Simulation summary

Task: estimate the r2SCAN meta-GGA result for CaPoO3 (space group R-3).
Answer: cell volume V (hexagonal axes) 462.3 Å³ and number of atoms in the cell 30

Task: estimate the PET-OMat-S (machine-learned potential) result for NdAlGe (space group I41md, tetragonal).
Answer: cell volume V 269.6 Å³, number of formula units Z 4 and volume per atom 22.47 Å³

Task: estimate the r2SCAN meta-GGA result for KRbNaInF6 (space group F-43m, cubic).
Answer: cell volume V (40 atoms) 636.3 Å³ and volume per atom 15.91 Å³

Q: What does r2SCAN+rVV10 give for double perovskite Sr2CdWO6 (space group P21/c, monoclinic)?
A: The cell volume V is 270.2 Å³, the number of atoms in the cell is 20 and the volume per atom is 13.51 Å³.

Q: What does SevenNet-0 (machine-learned potential) give for matlockite PbFCl?
A: The cell volume V is 126.4 Å³ and the number of formula units Z is 2.

Q: What does DFT (PBEsol) give for Cs2AuCl (space group Cmcm, orthorhombic)?
A: The cell volume V is 640.4 Å³ and the number of atoms in the cell is 16.

Task: estimate the EAM (force field) result for NiPt3 (space group Pmmm, orthorhombic).
Answer: cell volume V (4 atoms) 55.59 Å³

Task: estimate the DFT (PBEsol) result for CdZnSe2 (space group R3m).
Answer: cell volume V (hexagonal axes) 303.4 Å³ and number of formula units Z 3